Computed values

Task: estimate the PET-OMat-S (machine-learned potential) result for Hg4SeS3 in Pmm2.
Answer: volume of the unit cell 223.2 Å³ and number of formula units Z 1

Q: What does r²SCAN give for BaBi2ZrO6 in R-3?
A: The cell volume (hexagonal axes, Z = 3) is 527.2 Å³ and the volume per atom is 17.57 Å³.

Task: estimate the r²SCAN+U result for AgCuCrF6 in C2/c.
Answer: cell volume V 490.7 Å³ and number of atoms in the cell 36

Task: estimate the TM result for LiIrS2 in P-3m1, trigonal.
Answer: volume of the unit cell 61.97 Å³ and number of formula units Z 1

Q: What does WC give for L12 ScGa3?
A: The cell volume (4 atoms) is 66.71 Å³ and the volume per atom is 16.68 Å³.

Task: estimate the r²SCAN result for Y2Pd3ZnSi4 in P-4m2, tetragonal.
Answer: unit cell volume (10 atoms) 170.6 Å³

Task: estimate the r²SCAN result for SrNi5 in P6/mmm, hexagonal.
Answer: unit cell volume 84.90 Å³ and number of formula units Z 1

Task: estimate the r²SCANh result for RbLi3TiS4 in P-43m.
Answer: conventional cell volume 239.3 Å³ and number of formula units Z 1

Task: estimate the r²SCAN result for Hf8Zn2C3N3 in P-3m1.
Answer: unit-cell volume (Z = 1) 223.7 Å³

Task: estimate the PBEsol result for RuMoN in I-4m2, tetragonal.
Answer: volume of the conventional unit cell 138.5 Å³ and number of atoms in the cell 12

Task: estimate the r²SCAN result for Hf3Si5C8 in P3m1.
Answer: cell volume (16 atoms) 197.8 Å³

Task: estimate the PET-OMat-S (machine-learned potential) result for SrZn6 in P4/mmm, tetragonal.
Answer: volume of the conventional unit cell (Z = 1) 143.9 Å³ and volume per atom 20.56 Å³

Q: What does MACE-MPA-0 (machine-learned potential) give for hafnium oxide (HfO2) in Pca21, orthorhombic?
A: The volume of the conventional unit cell (Z = 4) is 134.9 Å³.

Task: estimate the MACE-MPA-0 (machine-learned potential) result for LaRu2 in P6/mmm.
Answer: cell volume (Z = 1) 67.06 Å³ and volume per atom 22.35 Å³

Task: estimate the r²SCAN result for Sc2Hf3Ge4 in Pnma.
Answer: cell volume (36 atoms) 692.6 Å³

Task: estimate the r²SCAN+SOC result for Zr3Mo3N4 in R32, rhombohedral.
Answer: volume of the conventional unit cell (hexagonal axes) 381.5 Å³, number of formula units Z 3 and volume per atom 12.72 Å³